DFT results

Compound, Space group, Case, Functional, Remark, Result
CuGe3Si, "P-3m1, trigonal", "gap: HSE06, wavelength: 365, period: 100, width: 30, height: 150", "Meep, on r²SCAN", -, wire-grid extinction ratio at 365 nm 50.9 dB; wire-grid transmittance at 365 nm 59 %
V5ScGe5, "C2/m, monoclinic", "gap: HSE06, wavelength: 365, period: 100, width: 30, height: 150", an index that was given by hand, with an index that was given by hand, wire-grid extinction ratio at 365 nm 29.8 dB; wire-grid transmittance at 365 nm 67 %; film's refractive index n at 365 nm 2.25; film's extinction coefficient k at 365 nm 3.01
Na2Ti2As2O, I4/mmm, -, "Meep, on r²SCAN with the gap of HSE06", -, wire-grid extinction ratio at 365 nm 29.9 dB; wire-grid transmittance at 365 nm 65 %